DFT results

| Formula | Symmetry | Theory | Result | observed |
|---|---|---|---|---|
| Ca12Zn6Ga | Im-3 | DFT (r2SCAN) | energy above hull 39 meV/atom; cohesive energy 2.12 eV/atom; states at Fermi level 0.47 per eV per atom; unenhanced Sommerfeld coefficient 21.1 mJ/(mol K²); density 2.78 g/cm³ | - |
| MgCu2-type SrAl2 | Fd-3m | DFT (r2SCAN) | energy above hull 16 meV/atom; cohesive energy 3.28 eV/atom; states at Fermi level 0.44 per eV per atom; unenhanced Sommerfeld coefficient 3.15 mJ/(mol K²); density 3.33 g/cm³ | SrAl2 (orthorhombic, Imma): density = 3.12 g/cm³ |
| HgPdIr2O6 | Cmmm | DFT (r2SCAN) | energy above hull 31 meV/atom; cohesive energy 4.32 eV/atom; states at Fermi level 0.51 per eV per atom; unenhanced Sommerfeld coefficient 12.1 mJ/(mol K²); density 11.05 g/cm³; formation energy with spin-orbit coupling -0.757 eV/atom | - |
| Sr3In4Sn2 | C2/m | DFT (r2SCAN) | energy above hull 27 meV/atom; cohesive energy 2.99 eV/atom; states at Fermi level 0.21 per eV per atom; unenhanced Sommerfeld coefficient 4.41 mJ/(mol K²); density 5.69 g/cm³; formation energy with spin-orbit coupling -0.606 eV/atom | - |